Computed values

r2SCAN gives Co2Zr3B2N3 (space group I4/mmm, tetragonal) an energy above the convex hull of 72 meV/atom, a cohesive energy (E_coh) of 6.56 eV atom⁻¹, a DOS at the Fermi level of 0.42 per eV per atom, a Sommerfeld parameter γ from the bare DOS at E_F of 9.9 mJ/(mol K²) and a ρ_calc of 7.13 g/cc.

r2SCAN predicts that YTiNi2 (space group P4/mmm, tetragonal) has an energy above the convex hull of 59 meV/atom, a cohesive energy (E_coh) of 4.86 eV atom⁻¹, a DOS at the Fermi level of 0.65 per eV per atom, a Sommerfeld parameter γ from the bare DOS at E_F of 6.12 mJ/(mol K²) and a ρ_calc of 6.58 g/cc.

r2SCAN gives La2Mo2Si2C (space group C2/m, monoclinic) an energy above the convex hull of 0.0 meV/atom, a cohesive energy (E_coh) of 5.71 eV atom⁻¹, a DOS at the Fermi level of 0.22 per eV per atom, a Sommerfeld parameter γ from the bare DOS at E_F of 3.57 mJ/(mol K²) and a ρ_calc of 6.53 g/cc.

r2SCAN predicts that V2NiGa (space group P4/mmm, tetragonal) has an energy above the convex hull of 12 meV/atom, a cohesive energy (E_coh) of 4.50 eV atom⁻¹, a DOS at the Fermi level of 0.92 per eV per atom, a Sommerfeld parameter γ from the bare DOS at E_F of 8.68 mJ/(mol K²) and a ρ_calc of 7.48 g/cc.

r2SCAN predicts that SrAu2Sn (space group P63/mmc, hexagonal) has an energy above the convex hull of 59 meV/atom, a cohesive energy (E_coh) of 3.58 eV atom⁻¹, a DOS at the Fermi level of 0.42 per eV per atom, a Sommerfeld parameter γ from the bare DOS at E_F of 4.00 mJ/(mol K²), a ρ_calc of 9.88 g/cc and a formation energy E_f calculated with spin–orbit coupling (SOC) of -0.598 eV atom⁻¹.

r2SCAN gives Nb2FeGa3 (space group P63/mmc, hexagonal) an energy above the convex hull of 0.0 meV/atom, a cohesive energy (E_coh) of 4.68 eV atom⁻¹, a DOS at the Fermi level of 0.25 per eV per atom, a Sommerfeld parameter γ from the bare DOS at E_F of 3.60 mJ/(mol K²) and a ρ_calc of 8.43 g/cc.

r2SCAN gives Zr2WZn (space group P4/mmm, tetragonal) an energy above the convex hull of 131 meV/atom, a cohesive energy (E_coh) of 5.29 eV atom⁻¹, a DOS at the Fermi level of 0.83 per eV per atom, a Sommerfeld parameter γ from the bare DOS at E_F of 7.88 mJ/(mol K²), a ρ_calc of 9.55 g/cc and a formation energy E_f calculated with spin–orbit coupling (SOC) of -0.069 eV atom⁻¹.

r2SCAN gives NbFe4Al3 (space group P4/mmm, tetragonal) an energy above the convex hull of 97 meV/atom, a cohesive energy (E_coh) of 4.67 eV atom⁻¹, a DOS at the Fermi level of 0.63 per eV per atom, a Sommerfeld parameter γ from the bare DOS at E_F of 11.84 mJ/(mol K²) and a ρ_calc of 6.36 g/cc.

r2SCAN predicts that Mg4Pd5Bi4 (space group R3m, rhombohedral) has an energy above the convex hull of 16 meV/atom, a cohesive energy (E_coh) of 3.29 eV atom⁻¹, a DOS at the Fermi level of 0.34 per eV per atom, a Sommerfeld parameter γ from the bare DOS at E_F of 10.4 mJ/(mol K²), a ρ_calc of 8.82 g/cc and a formation energy E_f calculated with spin–orbit coupling (SOC) of -0.443 eV atom⁻¹.

r2SCAN predicts that Sc5Zr5Ga6 (space group Amm2) has an energy above the convex hull of 16 meV/atom, a cohesive energy (E_coh) of 4.68 eV atom⁻¹, a DOS at the Fermi level of 0.73 per eV per atom, a Sommerfeld parameter γ from the bare DOS at E_F of 27.5 mJ/(mol K²) and a ρ_calc of 5.58 g/cc.

r2SCAN predicts that TiCo2Al3 (space group P4/mmm, tetragonal) has an energy above the convex hull of 40 meV/atom, a cohesive energy (E_coh) of 4.64 eV atom⁻¹, a DOS at the Fermi level of 0.45 per eV per atom, a Sommerfeld parameter γ from the bare DOS at E_F of 6.42 mJ/(mol K²) and a ρ_calc of 5.28 g/cc.

r2SCAN predicts that PdRuO4 (space group Cmmm, orthorhombic) has an energy above the convex hull of 0.0 meV/atom, a cohesive energy (E_coh) of 4.47 eV atom⁻¹, a DOS at the Fermi level of 0.30 per eV per atom, a Sommerfeld parameter γ from the bare DOS at E_F of 4.20 mJ/(mol K²) and a ρ_calc of 7.06 g/cc.

r2SCAN gives molybdenum diphosphide (MoP2) (space group Cmc21, orthorhombic) an energy above the convex hull of 0.0 meV/atom, a cohesive energy (E_coh) of 4.69 eV atom⁻¹, a DOS at the Fermi level of 0.17 per eV per atom, a Sommerfeld parameter γ from the bare DOS at E_F of 1.20 mJ/(mol K²) and a ρ_calc of 5.92 g/cc.

r2SCAN gives Sc3HgO (space group Pm-3m, cubic) an energy above the convex hull of 0.0 meV/atom, a cohesive energy (E_coh) of 4.71 eV atom⁻¹, a DOS at the Fermi level of 0.44 per eV per atom, a Sommerfeld parameter γ from the bare DOS at E_F of 5.20 mJ/(mol K²), a ρ_calc of 6.87 g/cc and a formation energy E_f calculated with spin–orbit coupling (SOC) of -1.664 eV atom⁻¹.

r2SCAN gives HfTiC2 (space group R-3m) an energy above the convex hull of 47 meV/atom, a cohesive energy (E_coh) of 7.55 eV atom⁻¹, a DOS at the Fermi level of 0.12 per eV per atom, a Sommerfeld parameter γ from the bare DOS at E_F of 1.16 mJ/(mol K²), a ρ_calc of 9.17 g/cc and a formation energy E_f calculated with spin–orbit coupling (SOC) of -0.987 eV atom⁻¹.

r2SCAN gives LaMgIn2 (space group Fm-3m, cubic) an energy above the convex hull of 91 meV/atom, a cohesive energy (E_coh) of 3.06 eV atom⁻¹, a DOS at the Fermi level of 0.50 per eV per atom, a Sommerfeld parameter γ from the bare DOS at E_F of 4.68 mJ/(mol K²) and a ρ_calc of 6.08 g/cc.

r2SCAN predicts that Sc2CoAg (space group P4/mmm) has an energy above the convex hull of 0.0 meV/atom, a cohesive energy (E_coh) of 4.23 eV atom⁻¹, a DOS at the Fermi level of 0.57 per eV per atom, a Sommerfeld parameter γ from the bare DOS at E_F of 5.32 mJ/(mol K²) and a ρ_calc of 6.00 g/cc.

r2SCAN predicts that Fe2Ni9Sb (space group P4/mmm, tetragonal) has an energy above the convex hull of 27 meV/atom, a cohesive energy (E_coh) of 4.58 eV atom⁻¹, a DOS at the Fermi level of 0.55 per eV per atom, a Sommerfeld parameter γ from the bare DOS at E_F of 15.5 mJ/(mol K²), a ρ_calc of 9.20 g/cc and a formation energy E_f calculated with spin–orbit coupling (SOC) of -0.102 eV atom⁻¹.

r2SCAN gives Sr2PtCuN (space group P4/mmm) an energy above the convex hull of 84 meV/atom, a cohesive energy (E_coh) of 4.20 eV atom⁻¹, a DOS at the Fermi level of 0.21 per eV per atom, a Sommerfeld parameter γ from the bare DOS at E_F of 2.45 mJ/(mol K²), a ρ_calc of 7.26 g/cc and a formation energy E_f calculated with spin–orbit coupling (SOC) of -0.570 eV atom⁻¹.

r2SCAN gives V5Sn (space group Cmmm) an energy above the convex hull of 37 meV/atom, a cohesive energy (E_coh) of 4.50 eV atom⁻¹, a DOS at the Fermi level of 0.92 per eV per atom, a Sommerfeld parameter γ from the bare DOS at E_F of 13.02 mJ/(mol K²), a ρ_calc of 7.06 g/cc and a formation energy E_f calculated with spin–orbit coupling (SOC) of -0.061 eV atom⁻¹.

r2SCAN predicts that VPd6Tl (space group P4/mmm) has an energy above the convex hull of 0.0 meV/atom, a cohesive energy (E_coh) of 4.20 eV atom⁻¹, a DOS at the Fermi level of 0.56 per eV per atom, a Sommerfeld parameter γ from the bare DOS at E_F of 10.48 mJ/(mol K²), a ρ_calc of 11.94 g/cc and a formation energy E_f calculated with spin–orbit coupling (SOC) of -0.281 eV atom⁻¹.

r2SCAN predicts that Mn2FeNiN (space group P4/mmm, tetragonal) has an energy above the convex hull of 113 meV/atom, a cohesive energy (E_coh) of 4.37 eV atom⁻¹, a DOS at the Fermi level of 0.34 per eV per atom, a Sommerfeld parameter γ from the bare DOS at E_F of 4.00 mJ/(mol K²) and a ρ_calc of 6.84 g/cc.

r2SCAN predicts that Ba6H8S (space group R-3, rhombohedral) has an energy above the convex hull of 38 meV/atom, a cohesive energy (E_coh) of 3.05 eV atom⁻¹, a DOS at the Fermi level of 0.11 per eV per atom, a Sommerfeld parameter γ from the bare DOS at E_F of 3.9 mJ/(mol K²) and a ρ_calc of 3.98 g/cc.

r2SCAN predicts that Zr2RhAu3 (space group P4mm, tetragonal) has an energy above the convex hull of 0.0 meV/atom, a cohesive energy (E_coh) of 5.23 eV atom⁻¹, a DOS at the Fermi level of 0.52 per eV per atom, a Sommerfeld parameter γ from the bare DOS at E_F of 7.38 mJ/(mol K²), a ρ_calc of 13.37 g/cc and a formation energy E_f calculated with spin–orbit coupling (SOC) of -0.736 eV atom⁻¹.

r2SCAN predicts that LaNi2GaSn (space group P4/nmm) has an energy above the convex hull of 25 meV/atom, a cohesive energy (E_coh) of 4.43 eV atom⁻¹, a DOS at the Fermi level of 0.83 per eV per atom, a Sommerfeld parameter γ from the bare DOS at E_F of 9.85 mJ/(mol K²), a ρ_calc of 7.80 g/cc and a formation energy E_f calculated with spin–orbit coupling (SOC) of -0.562 eV atom⁻¹.

r2SCAN gives Sc5CoCu2 (space group Pbam, orthorhombic) an energy above the convex hull of 53 meV/atom, a cohesive energy (E_coh) of 4.26 eV atom⁻¹, a DOS at the Fermi level of 0.79 per eV per atom, a Sommerfeld parameter γ from the bare DOS at E_F of 14.88 mJ/(mol K²) and a ρ_calc of 4.63 g/cc.

r2SCAN predicts that Fe2Pd8As (space group C2/m) has an energy above the convex hull of 64 meV/atom, a cohesive energy (E_coh) of 4.28 eV atom⁻¹, a DOS at the Fermi level of 0.53 per eV per atom, a Sommerfeld parameter γ from the bare DOS at E_F of 13.9 mJ/(mol K²) and a ρ_calc of 10.65 g/cc.

r2SCAN gives Y6As5P (space group C2/m) an energy above the convex hull of 2 meV/atom, a cohesive energy (E_coh) of 5.36 eV atom⁻¹, a DOS at the Fermi level of 0.08 per eV per atom, a Sommerfeld parameter γ from the bare DOS at E_F of 2.2 mJ/(mol K²) and a ρ_calc of 5.32 g/cc.

r2SCAN predicts that Hf4CoZn3 (space group P4/mmm, tetragonal) has an energy above the convex hull of 23 meV/atom, a cohesive energy (E_coh) of 4.59 eV atom⁻¹, a DOS at the Fermi level of 0.67 per eV per atom, a Sommerfeld parameter γ from the bare DOS at E_F of 12.56 mJ/(mol K²), a ρ_calc of 11.67 g/cc and a formation energy E_f calculated with spin–orbit coupling (SOC) of -0.267 eV atom⁻¹.

r2SCAN gives Pd6Ga2Al (space group P42/mnm, tetragonal) an energy above the convex hull of 44 meV/atom, a cohesive energy (E_coh) of 4.43 eV atom⁻¹, a DOS at the Fermi level of 0.31 per eV per atom, a Sommerfeld parameter γ from the bare DOS at E_F of 6.57 mJ/(mol K²) and a ρ_calc of 10.28 g/cc.

r2SCAN predicts that Sr3Mg2Ga4 (space group C2/m) has an energy above the convex hull of 56 meV/atom, a cohesive energy (E_coh) of 2.64 eV atom⁻¹, a DOS at the Fermi level of 0.47 per eV per atom, a Sommerfeld parameter γ from the bare DOS at E_F of 10.08 mJ/(mol K²) and a ρ_calc of 4.03 g/cc.

r2SCAN gives Ir3PtCu2B3 (space group Amm2) an energy above the convex hull of 50 meV/atom, a cohesive energy (E_coh) of 6.12 eV atom⁻¹, a DOS at the Fermi level of 0.23 per eV per atom, a Sommerfeld parameter γ from the bare DOS at E_F of 4.86 mJ/(mol K²), a ρ_calc of 15.09 g/cc and a formation energy E_f calculated with spin–orbit coupling (SOC) of -0.169 eV atom⁻¹.